Calculated properties

r²SCAN run on Zr₃C(101̄1) surface in R3̄m, #166, outermost layer half a layer of Zr, subsurface Zr and C finished: scalar surface stress ½ Tr f (positive if tensile) = 1.0 N/m
r²SCAN run on Sc3Mg3PdGe2 in P-62m finished: formation energy = -0.72 eV atom⁻¹